Computed values

Calculations on SrZrN2 (space group P4/nmm) with hybrid DFT (HSE06) yield a calculated energy gap of 2.3 eV.